First-principles data

Calculations on NaZnAsO4 (space group P63) with r2SCAN yield a r2SCAN band gap without spin-orbit coupling of 3.66 eV. With r2SCAN, we obtain for rhombohedral Al3O3(PO4) (space group R3m, rhombohedral) a r2SCAN band gap without spin-orbit coupling of 6.28 eV. Calculations on cubic Hg3CdF8 (space group Pm-3m, cubic) with r2SCAN yield a r2SCAN band gap without spin-orbit coupling of 1.91 eV. With r2SCAN, we obtain for tetragonal Rb2NaAsCl6 (space group I4/m, tetragonal) a r2SCAN band gap without spin-orbit coupling of 3.47 eV. With r2SCAN, we obtain for tetragonal NaBa4P3O (space group I4/mcm, tetragonal) a r2SCAN band gap without spin-orbit coupling of 1.23 eV. With r2SCAN, we obtain for C5H9NO2PbS (space group P21) a r2SCAN band gap without spin-orbit coupling of 3.47 eV. Calculations on orthorhombic BaSrMgSb2 (space group Cmc21, orthorhombic) with r2SCAN yield a r2SCAN band gap without spin-orbit coupling of 0.86 eV. With r2SCAN, we obtain for Ag2SiS3 (space group Cc) a r2SCAN band gap without spin-orbit coupling of 1.82 eV.